Calculated properties

crystal; space group; method; result
ZnBe3O4; I-42m; DFT (r2SCAN); net magnetic moment 0.00 μB/formula unit
triclinic Ga4O24Sc11Sn; P1; hybrid DFT (HSE06); net moment 0.00 μB/formula unit